Calculated properties

crystal	space group	method	calculated bandgap [eV]
Cs3CeCu2Br9	P-3m1	r2SCAN+rVV10	0.00